DFT results

According to DFT (r2SCAN), NaAlSbH (P63mc) has a cell volume of 178.6 Å³ and a number of formula units Z of 2.